With SevenNet-l3i5+D3(BJ) (machine-learned potential), we obtain for lead zirconium tin oxide (Pb2ZrSnO6) (Pmm2, orthorhombic) a conventional cell volume (10 atoms) of 144.7 Å³.
Calculations on tantalum tungsten nitride (Ta2WN3) (R32, rhombohedral) with rev-vdW-DF2 yield a unit cell volume (hexagonal axes) of 191.0 Å³ and a number of formula units Z of 3.
Calculations on intermetallic Ca3In (Pm-3m, cubic) with r2SCAN meta-GGA yield a conventional cell volume (Z = 1) of 132.0 Å³.
With r2SCAN meta-GGA, we obtain for intermetallic HfAgCuAl (F-43m, cubic) a unit cell volume (Z = 4) of 258.2 Å³.
Calculations on C15H13Cl2NOS (P-1) with r²SCAN+rVV10 yield a cell volume (66 atoms) of 689.0 Å³ and a volume per atom of 10.44 Å³.
Calculations on mercury zirconium sulfide (HgZrS2) (C2/m, monoclinic) with HSE06+D3 yield a unit cell volume of 382.6 Å³ and a number of formula units Z of 4.
With PET-OMat-S (machine-learned potential), we obtain for Ta2O5 (Pbam) a unit cell volume of 253.9 Å³, a number of formula units Z of 2 and a volume per atom of 18.13 Å³.
With PET-OMAD-S (machine-learned potential), we obtain for TaRu5 (P-62m) a volume of the unit cell (6 atoms) of 83.71 Å³.